Simulation summary

Compound & Space group & Theory & Result \\
\hline
Li$_{2}$TlLaO$_{4}$ & I-42m & HSE06 & calculated electronic band gap 3.2 eV \\
Mg$_{2}$ScAu$_{2}$Ga$_{2}$ & R-3m & PET-OMat-S (machine-learned potential) & atomic volume 19 A^3/atom \\